According to HSE06+D3, Hg1 Se2 Zn1 (space group I-42d) has an E_form of -0.55 eV/atom.

At the r2SCAN+D3(BJ) level, Pt1 Se4 Ti1 (space group P2/m) shows an E_form of -0.80 eV/atom.

According to DFT (r2SCAN), Bi1 N12 Ni11 Ti1 Zr35 (space group Pmm2) has an E_form of -1.02 eV/atom.

According to DFT (r2SCAN), Mg4 S1 Se3 (space group R3m) has an E_form of -1.50 eV/atom.